tetragonal platinum(II) sulfide was studied in r²SCAN, where its thermal expansion coefficient along the a axis at 300 K equals 3.3 ppm/°C, its coefficient of linear thermal expansion (CLTE) parallel to b at 300 K equals 3.3 ppm/°C and its linear thermal expansion coefficient along the c axis at 300 K equals 5.7 ppm/°C.
hexagonal ordered W0.25Mo0.75Se2 in P-6m2 was studied in r2SCAN+rVV10, where its thermal expansion coefficient along the a axis at 300 K equals 6.9 ppm/°C, its coefficient of linear thermal expansion (CLTE) parallel to b at 300 K equals 6.9 ppm/°C and its linear thermal expansion coefficient along the c axis at 300 K equals 10.0 ppm/°C.
Within r²SCAN, orthorhombic barium tetratitanate (BaTi4O9) in Pmmn is found to have a thermal expansion coefficient along the a axis at 300 K of 12.6 ppm/°C, a coefficient of linear thermal expansion (CLTE) parallel to b at 300 K of 6.8 ppm/°C and a linear thermal expansion coefficient along the c axis at 300 K of 5.0 ppm/°C. As measured, it has a linear thermal expansion coefficient of 8.3 10⁻⁶/K and a linear thermal expansion coefficient of 8.3 10⁻⁶/K (ceramic, substrate, typical value).
Within r²SCAN, trirutile-type magnesium tantalate is found to have a thermal expansion coefficient along the a axis at 300 K of 5.8 ppm/°C, a coefficient of linear thermal expansion (CLTE) parallel to b at 300 K of 5.8 ppm/°C and a linear thermal expansion coefficient along the c axis at 300 K of 9.0 ppm/°C.